Q: What does DFT-r2SCAN give for the La-Cr-Al compound LaCrAl₁₁ [C2/m, no. 12]?
A: The energy above hull (E_hull) is 26 meV per atom, the E_coh is 3.79 eV per atom, the N(EF) is 0.41 per eV per atom, the bare electronic specific heat coefficient γ is 12.5 mJ/(mol K²) and the crystallographic density Dx is 3.60 g/cc.

Task: estimate the DFT-r2SCAN result for the Y-Mg-Au compound YMg₄Au [P6̄2m, no. 189].
Answer: energy above hull (E_hull) 17 meV per atom, E_coh 2.76 eV per atom, N(EF) 0.60 per eV per atom, bare electronic specific heat coefficient γ 8.46 mJ/(mol K²), crystallographic density Dx 4.74 g/cc and energy of formation including the spin-orbit interaction -0.372 eV per atom

Task: estimate the DFT-r2SCAN result for Sc₆Pd₅Ge (scandium palladium germanide) [P2/m, no. 10].
Answer: energy above hull (E_hull) 28 meV per atom, E_coh 4.93 eV per atom, N(EF) 0.56 per eV per atom, bare electronic specific heat coefficient γ 16.0 mJ/(mol K²) and crystallographic density Dx 6.71 g/cc

Q: What does DFT-r2SCAN give for Ti₂Ni₁₂P₇ (titanium nickel phosphide) [P6̄, no. 174]?
A: The energy above hull (E_hull) is 0.0 meV per atom, the E_coh is 4.94 eV per atom, the N(EF) is 0.40 per eV per atom, the bare electronic specific heat coefficient γ is 19.5 mJ/(mol K²) and the crystallographic density Dx is 7.07 g/cc.

Task: estimate the DFT-r2SCAN result for the Ca-Cu-Ga-Al compound Ca₂CuGa₃Al₄ [P4̄m2, no. 115].
Answer: energy above hull (E_hull) 47 meV per atom, E_coh 3.46 eV per atom, N(EF) 0.23 per eV per atom, bare electronic specific heat coefficient γ 5.5 mJ/(mol K²) and crystallographic density Dx 3.98 g/cc

Q: What does DFT-r2SCAN give for the Y-Rh-Pt compound Y₅Rh₄Pt [P4/mmm, no. 123]?
A: The energy above hull (E_hull) is 17 meV per atom, the E_coh is 5.76 eV per atom, the N(EF) is 0.48 per eV per atom, the bare electronic specific heat coefficient γ is 11.3 mJ/(mol K²), the crystallographic density Dx is 8.65 g/cc and the energy of formation including the spin-orbit interaction is -0.943 eV per atom.

Task: estimate the DFT-r2SCAN result for the Co-Au-Zn compound Co₂AuZn₃ [Cmmm, no. 65].
Answer: energy above hull (E_hull) 77 meV per atom, E_coh 2.93 eV per atom, N(EF) 0.23 per eV per atom, bare electronic specific heat coefficient γ 3.30 mJ/(mol K²), crystallographic density Dx 10.57 g/cc and energy of formation including the spin-orbit interaction -0.051 eV per atom

Q: What does DFT-r2SCAN give for Cu₂AlSe₃ (copper aluminum selenide) [Cc, no. 9]?
A: The energy above hull (E_hull) is 0.0 meV per atom, the E_coh is 3.73 eV per atom, the N(EF) is 0.52 per eV per atom, the bare electronic specific heat coefficient γ is 7.44 mJ/(mol K²) and the crystallographic density Dx is 5.10 g/cc.

Task: estimate the DFT-r2SCAN result for Sc₄GeSiN₂ [P6̄m2, no. 187].
Answer: energy above hull (E_hull) 138 meV per atom, E_coh 5.67 eV per atom, N(EF) 0.26 per eV per atom, bare electronic specific heat coefficient γ 4.96 mJ/(mol K²) and crystallographic density Dx 4.22 g/cc

Q: What does DFT-r2SCAN give for HfTi₂InC (hafnium titanium indium carbide) [P4/mmm, no. 123]?
A: The energy above hull (E_hull) is 42 meV per atom, the E_coh is 5.76 eV per atom, the N(EF) is 0.52 per eV per atom, the bare electronic specific heat coefficient γ is 6.10 mJ/(mol K²), the crystallographic density Dx is 8.19 g/cc and the energy of formation including the spin-orbit interaction is -0.611 eV per atom.

Task: estimate the DFT-r2SCAN result for the Ba-Mg-In-Al compound Ba₂Mg₃In₄Al [P4̄m2, no. 115].
Answer: energy above hull (E_hull) 43 meV per atom, E_coh 2.62 eV per atom, N(EF) 0.39 per eV per atom, bare electronic specific heat coefficient γ 9.2 mJ/(mol K²) and crystallographic density Dx 4.83 g/cc

Task: estimate the DFT-r2SCAN result for Zr8VSn2 [Immm].
Answer: energy above hull (E_hull) 91 meV per atom, E_coh 5.37 eV per atom, N(EF) 0.80 per eV per atom, bare electronic specific heat coefficient γ 20.7 mJ/(mol K²), crystallographic density Dx 6.94 g/cc and energy of formation including the spin-orbit interaction -0.217 eV per atom